rhombohedral ZnPbS2 (R-3m)
functional: PBEsol+D3(BJ)
cell volume (hexagonal axes): 235.0 Å³
number of atoms in the cell: 12
volume per atom: 19.58 Å³

cubic Ru2Ta (Fd-3m)
functional: PBE
unit cell volume (24 atoms): 373.6 Å³

tetragonal SnSe3 (P4/nmm)
functional: PBEsol
cell volume V: 193.1 Å³
number of atoms in the cell: 8

CuInGeS4 (Imma)
functional: r²SCAN+rVV10
cell volume V (Z = 4): 538.2 Å³
volume per atom: 19.22 Å³

monoclinic PdCo3Ge4 (C2/m)
functional: PBE
unit cell volume (Z = 2): 227.0 Å³

CeRhAs (Pnma)
functional: PBE
cell volume: 243.4 Å³
number of atoms in the cell: 12

tetragonal Cu4TbAg4K3Rb2F32 (P4)
functional: HSE06
cell volume V (46 atoms): 771.9 Å³

Ni4B3 (Pnma)
functional: PET-MAD-S 1.6 (machine-learned potential)
unit cell volume: 229.4 Å³
number of formula units Z: 4

triclinic Zr7N4O8 (P-1)
functional: PBEsol
unit cell volume: 230.2 Å³
number of atoms in the cell: 19
volume per atom: 12.12 Å³

cubic MgLa2Ca2C9 (Pn-3m)
functional: r²SCAN
unit cell volume (28 atoms): 407.7 Å³

Laves phase Bi2Rb
functional: r²SCAN
unit cell volume (24 atoms): 885.9 Å³

cubic Ni4AlLiSe8 (F-43m)
functional: PBEsol
cell volume V (Z = 4): 1038 Å³
volume per atom: 18.54 Å³

AuCuAgIn4 (P1)
functional: r²SCAN
unit cell volume: 148.8 Å³
number of formula units Z: 1
volume per atom: 21.26 Å³

BaLaFe2O6 (Fm-3m)
functional: r²SCAN
unit-cell volume (40 atoms): 482.0 Å³

monoclinic AuI (aurous iodide) (C2/m)
functional: rev-vdW-DF2
cell volume V (Z = 4): 286.6 Å³

orthorhombic TiSiO4 (titanium orthosilicate) (Cmmm)
functional: WC
unit-cell volume (Z = 2): 110.1 Å³

cubic RhAuCs2F6 (Fm-3m)
functional: r²SCAN
volume of the conventional unit cell: 702.8 Å³
number of formula units Z: 4

Ti4Ga (I4/m)
functional: PBE
unit cell volume (Z = 2): 166.6 Å³
volume per atom: 16.66 Å³

orthorhombic Au3W (Pmmn)
functional: HSE06
unit cell volume: 134.3 Å³
number of atoms in the cell: 8
volume per atom: 16.78 Å³

triclinic SnRbCsTe3 (P-1)
functional: r²SCAN+rVV10
unit cell volume: 537.0 Å³
number of atoms in the cell: 12

Zr5TiSn2 (I4/mmm)
functional: LDA
conventional cell volume: 325.0 Å³
number of formula units Z: 2

monoclinic Ru2NiPt (C2/m)
functional: PET-OMat-S (machine-learned potential)
conventional cell volume (Z = 2): 108.5 Å³

LuPt2Si2 (I4/mmm)
functional: PBEsol
cell volume V: 164.7 Å³
number of atoms in the cell: 10

KCuSe (I4/m)
functional: r²SCAN
unit cell volume (Z = 8): 600.2 Å³
volume per atom: 25.01 Å³

monoclinic Mo2ZrSe4Te2 (Cm)
functional: rVV10
unit cell volume (Z = 2): 439.9 Å³

monoclinic SmNdBr3 (C2/m)
functional: r²SCAN+rVV10
cell volume V: 627.4 Å³
number of formula units Z: 4

cubic ZnMg2 (Fm-3m)
functional: LDA
volume of the unit cell: 250.4 Å³
number of formula units Z: 4

cubic YFeO3 (YFO) (Pm-3m)
functional: r²SCAN
remark: doubtful
cell volume: 54.32 Å³
number of formula units Z: 1

tetragonal SnHgCuAgS4 (I-4)
functional: r²SCAN
conventional cell volume: 366.9 Å³
number of atoms in the cell: 16

tetragonal CaNb2O6 (calcium metaniobate) (P42/mnm)
functional: PET-OMAD-S (machine-learned potential)
unit cell volume: 224.9 Å³
number of atoms in the cell: 18

Sr2AgAs (R-3m)
functional: rMS-RPBEl
cell volume (hexagonal axes, 12 atoms): 433.9 Å³
volume per atom: 36.16 Å³

rhombohedral PuCaBr6 (R-3)
functional: r²SCAN+rVV10
cell volume (hexagonal axes, 24 atoms): 789.1 Å³
volume per atom: 32.88 Å³